Calculations on amorphous Si39Ca27B21Al13 oxynitride with 34% N with r²SCAN+rVV10 (remark: a learned potential made the glass) yield an average bond length of 1.945 Å and an E_form of -2.381 eV per atom.